Simulation summary

crystal; symmetry; case; method; remark; result
(110)-oriented tetragonal BSi2As surface; I-42d, No. 122; 5.4 Å film; PBEsol+D3(BJ); doubtful: it includes the strain energy of another functional's geometry; E_surf 2.0 J/m²
amorphous C51H29Si15O5 at 2.197 g/cm³; -; -; r2SCAN+rVV10; "a learned potential made the glass; this method failed its lab check; its conductivities tend to be low"; thermal conductivity (Allen-Feldman, 600 K) 1.20 W m⁻¹ K⁻¹
monoclinic Li3Sr2PaSe6; C2/m, No. 12; -; r2SCAN+rVV10; -; "hole eff. mass (13° from [10−1]) 0.50 m_e; hole eff. mass (b direction) 1.7 m_e; hole eff. mass (9° from [101]) 2.3 m_e"
A15 Zr3Au; Pm-3n, No. 223; -; DFT-r2SCAN; -; density of states N(E) averaged over approximately EF ± 0.2 eV 0.918 states/eV per atom
CaGeBr4; C2/m; -; DFT-HSE06; -; theoretical band gap 3.4 eV
cubic W2ZnO4; Fd-3m, No. 227; -2.25% biaxial strain in the (111) plane; PET-MAD-S 1.6 (machine-learned potential); -; lowest zone-centre optic mode frequency (negative when imaginary) -479.8 cm^-1
trigonal SrAl2Si2; P-3m1, No. 164; -; DFT-r2SCAN; -; "average frequency weighted by the Sr partial VDOS 113 cm^-1; average frequency weighted by the Al partial VDOS 253 cm^-1; average frequency weighted by the Si partial VDOS 274 cm^-1"
langasite-type Sr3Ga3TaSi2O14; -; -; DFT-r2SCAN; signs depend on the cell's orientation; nonlinear optical coefficient d11 -0.79 pm/V
orthorhombic YIrGe; Pnma, No. 62; -; DFT-r2SCAN; -; DOS at EF 0.32 per eV per atom
C4H5CdN2O4P; P21/c; (100) surface, ending in H (out of CHN) over CN (out of CHN) and C2H2, from the bulk band edges; DFT-HSE06; -; surface EA 2.7 eV
Hf2Zr2CN3; R-3m; -; DFT-r2SCAN; -; incompressibility 258 GPa
monoclinic Na3Ac2USe6; C2/m, No. 12; -; r2SCAN+rVV10; -; "E_hull 10 meV/atom; E_coh 4.62 eV per atom; mass per unit volume 5.90 g/cc; SOC-corrected formation energy -1.832 eV per atom"